Simulation summary

YSc2AgO (space group P4/mmm, #123)
functional: r²SCAN
spectral reflectance R(λ) at 450 nm: 50 %
spectral reflectance R(λ) at 550 nm: 51 %
spectral reflectance R(λ) at 633 nm: 47 %
spectral reflectance R(λ) at 650 nm: 48 %

C6HN2OS4 (space group Fdd2, #43)
functional: r²SCAN+rVV10
spectral reflectance R(λ) at 450 nm: 17 %
spectral reflectance R(λ) at 550 nm: 28 %
spectral reflectance R(λ) at 633 nm: 34 %
spectral reflectance R(λ) at 650 nm: 34 %

La2Mg6Ge3 (space group P-62m, #189)
functional: r²SCAN
spectral reflectance R(λ) at 450 nm: 54 %
spectral reflectance R(λ) at 550 nm: 58 %
spectral reflectance R(λ) at 633 nm: 62 %
spectral reflectance R(λ) at 650 nm: 61 %

Zr2Ni4Al3 (space group Cmce, #64)
functional: r²SCAN
spectral reflectance R(λ) at 450 nm: 49 %
spectral reflectance R(λ) at 550 nm: 54 %
spectral reflectance R(λ) at 633 nm: 58 %
spectral reflectance R(λ) at 650 nm: 58 %

Y4InGe3 (space group Pmm2, #25)
functional: r²SCAN
spectral reflectance R(λ) at 450 nm: 45 %
spectral reflectance R(λ) at 550 nm: 44 %
spectral reflectance R(λ) at 633 nm: 41 %
spectral reflectance R(λ) at 650 nm: 40 %

Sc2MgIn5 (space group Pbam, #55)
functional: r²SCAN
spectral reflectance R(λ) at 450 nm: 59 %
spectral reflectance R(λ) at 550 nm: 67 %
spectral reflectance R(λ) at 633 nm: 71 %
spectral reflectance R(λ) at 650 nm: 70 %

ScMgRh2Ga2 (space group P-3m1, #164)
functional: r²SCAN
spectral reflectance R(λ) at 450 nm: 52 %
spectral reflectance R(λ) at 550 nm: 54 %
spectral reflectance R(λ) at 633 nm: 56 %
spectral reflectance R(λ) at 650 nm: 56 %

Ag2Au6Sb (space group Cmmm)
functional: r²SCAN
spectral reflectance R(λ) at 450 nm: 62 %
spectral reflectance R(λ) at 550 nm: 78 %
spectral reflectance R(λ) at 633 nm: 82 %
spectral reflectance R(λ) at 650 nm: 82 %

SrPdSnSb (space group Cmcm, #63)
functional: r²SCAN+rVV10
spectral reflectance R(λ) at 450 nm: 45 %
spectral reflectance R(λ) at 550 nm: 54 %
spectral reflectance R(λ) at 633 nm: 56 %
spectral reflectance R(λ) at 650 nm: 56 %

KSrReH9 (space group Pnma, #62)
functional: r²SCAN
spectral reflectance R(λ) at 450 nm: 10 %
spectral reflectance R(λ) at 550 nm: 18 %
spectral reflectance R(λ) at 633 nm: 19 %
spectral reflectance R(λ) at 650 nm: 22 %

Zr2Ni3Pt3 (space group Pmmm, #47)
functional: r²SCAN
spectral reflectance R(λ) at 450 nm: 60 %
spectral reflectance R(λ) at 550 nm: 61 %
spectral reflectance R(λ) at 633 nm: 60 %
spectral reflectance R(λ) at 650 nm: 60 %

ScPd6In8 (space group R-3, #148)
functional: r²SCAN
spectral reflectance R(λ) at 450 nm: 62 %
spectral reflectance R(λ) at 550 nm: 59 %
spectral reflectance R(λ) at 633 nm: 55 %
spectral reflectance R(λ) at 650 nm: 54 %

Hf6ZnAl2 (space group P-62m, #189)
functional: r²SCAN
spectral reflectance R(λ) at 450 nm: 50 %
spectral reflectance R(λ) at 550 nm: 58 %
spectral reflectance R(λ) at 633 nm: 58 %
spectral reflectance R(λ) at 650 nm: 59 %

HoAu4 (space group I4/m)
functional: r²SCAN
spectral reflectance R(λ) at 450 nm: 55 %
spectral reflectance R(λ) at 550 nm: 58 %
spectral reflectance R(λ) at 633 nm: 60 %
spectral reflectance R(λ) at 650 nm: 61 %

La2Rh4Bi3 (space group Cmce)
functional: r²SCAN
spectral reflectance R(λ) at 450 nm: 48 %
spectral reflectance R(λ) at 550 nm: 47 %
spectral reflectance R(λ) at 633 nm: 50 %
spectral reflectance R(λ) at 650 nm: 51 %

Ba4Bi3FeO12 (space group Im-3m)
functional: r²SCAN+U
spectral reflectance R(λ) at 450 nm: 21 %
spectral reflectance R(λ) at 550 nm: 20 %
spectral reflectance R(λ) at 633 nm: 19 %
spectral reflectance R(λ) at 650 nm: 19 %

TaV2Ga (space group P4/mmm, #123)
functional: r²SCAN
spectral reflectance R(λ) at 450 nm: 46 %
spectral reflectance R(λ) at 550 nm: 59 %
spectral reflectance R(λ) at 633 nm: 56 %
spectral reflectance R(λ) at 650 nm: 55 %

Ta3Nb2Mo (space group P21/m, #11)
functional: r²SCAN
spectral reflectance R(λ) at 450 nm: 52 %
spectral reflectance R(λ) at 550 nm: 51 %
spectral reflectance R(λ) at 633 nm: 55 %
spectral reflectance R(λ) at 650 nm: 56 %

Ba5Mg4Au4 (space group I4/m, #87)
functional: r²SCAN
spectral reflectance R(λ) at 450 nm: 59 %
spectral reflectance R(λ) at 550 nm: 60 %
spectral reflectance R(λ) at 633 nm: 64 %
spectral reflectance R(λ) at 650 nm: 65 %

La3Rh2 (space group P-3m1, #164)
functional: r²SCAN
spectral reflectance R(λ) at 450 nm: 48 %
spectral reflectance R(λ) at 550 nm: 50 %
spectral reflectance R(λ) at 633 nm: 50 %
spectral reflectance R(λ) at 650 nm: 50 %

MgTi2 (space group I4/mmm, #139)
functional: r²SCAN
spectral reflectance R(λ) at 450 nm: 66 %
spectral reflectance R(λ) at 550 nm: 60 %
spectral reflectance R(λ) at 633 nm: 58 %
spectral reflectance R(λ) at 650 nm: 58 %

Ta2Zn3Al3 (space group Pmmm, #47)
functional: r²SCAN
spectral reflectance R(λ) at 450 nm: 47 %
spectral reflectance R(λ) at 550 nm: 46 %
spectral reflectance R(λ) at 633 nm: 46 %
spectral reflectance R(λ) at 650 nm: 46 %

Ca2Ir2Zn3In (space group Cm, #8)
functional: r²SCAN
spectral reflectance R(λ) at 450 nm: 57 %
spectral reflectance R(λ) at 550 nm: 61 %
spectral reflectance R(λ) at 633 nm: 62 %
spectral reflectance R(λ) at 650 nm: 62 %

LiAgAl (space group P3m1)
functional: r²SCAN
spectral reflectance R(λ) at 450 nm: 61 %
spectral reflectance R(λ) at 550 nm: 52 %
spectral reflectance R(λ) at 633 nm: 53 %
spectral reflectance R(λ) at 650 nm: 52 %